Calculated properties

Formula  Space group  Case  Functional  Remark  Result
Cr2NiScO6  R3  -  DFT-PBEsol  -  N(E) within ~0.2 eV of E_F 0.505 states/eV per atom; spin polarization P close to the Fermi level 99.96 %; maximum local spin moment 2.429 μB
C16F8I2  P21/c  at 6 GPa  r²SCAN+D3(BJ)  doubtful  directionally averaged hole effective mass (harmonic mean) 1.730 mₑ
Ti2MnMgO6  R3  -  r²SCAN+U  -  bulk modulus 177 GPa
betaII-lithium orthovanadate  -  -  DFT-r2SCAN  signs depend on the cell's orientation  electronic contribution to the Pockels coefficient r13 -0.68 pm/V; electronic contribution to the Pockels coefficient r51 -0.67 pm/V; electronic contribution to the Pockels coefficient r42 -0.63 pm/V; electronic contribution to the Pockels coefficient r33 0.88 pm/V; electronic contribution to the Pockels coefficient r23 -0.66 pm/V
MnNi2F6  P-31m  -  r²SCAN+U  -  magnetic Curie temperature 92 K; mean-field ordering temperature 118 K; Curie–Weiss temperature -96 K; bandwidth of the spin-wave dispersion 27 meV; magnon stiffness 384 meV Å²; exchange stiffness 1.5 pJ/m
BeHf3N  Cmcm  -  DFT-r2SCAN  -  G-modulus 107 GPa; Young modulus 263 GPa
Al5LiO2N4  P2/m  -  DFT-r2SCAN  -  calculated energy gap 4.40 eV
RhZrAs  F-43m  at 600 K  DFT-r2SCAN  -  phonon frequency at 50% of cumulative κ_lat (grain size 100 nm) 110 cm⁻¹; phonon frequency at 90% of cumulative κ_lat (grain size 100 nm) 173 cm⁻¹
Pu2BiTl3Te6  C2/m  -  r²SCAN+rVV10  -  mean energy of the filled tellurium 5p states measured from the valence band edge -2.11 eV
NbTaK2O6  R3m  2 + 2 superlattice  DFT-r2SCAN  -  volume 12.9 Å^3/atom
CsCl-type LuHg  Pm-3m  -  PBEsol+SOC  -  electron-phonon resistivity at 300 K 28.0 μΩ cm
Al2CuNi  P-6m2  -  EAM (force field)  doubtful: it relaxed to a cell whose proportions differ from the given one's by over 8%  bulk modulus 74 GPa